First-principles data

Boltzmann equation in r2SCAN gives SrZrO3 (space group Pnma, #62) a r2SCAN BTE coherent share of κ_lat at 300 K of 16.00 %, a max-to-min anisotropy ratio of the phonon thermal conductivity at 300 K from r²SCAN BTE calculations of 1.06, a lowest directional κ_L at 300 K (r2SCAN, phonon BTE) of 3.67 W/m·K, a mean ratio of phonon line width to phonon frequency at 300 K (DFT-BTE, r2SCAN) of 3.20 % and a directionally averaged lattice thermal conductivity κ_L at 300 K from the r2SCAN phonon BTE of 3.76 W/m·K. As measured, it has a thermal conductivity of 0.0226 W/(cm K), or 2.26 W/(m K) (ceramic, 298.2 K, 88% dense).